Formula, Symmetry, Method, Result
ordered W0.5Mo0.5, Cmmm, PET-OMAD-S (machine-learned potential), atomic volume 16 A^3/atom
GaCrVO4, Imma, PBE+U, calculated minimum direct band gap 0.56 eV